Simulation summary

| Crystal | Symmetry | Method | Result |
|---|---|---|---|
| Na4SnO3 | Cc | DFT (r2SCAN) | total magnetic moment 0.00 μB per formula unit |
| Rb5Al4Si4 | Cmmm | DFT-PBEsol | total magnetic moment 0.00 μB/formula unit |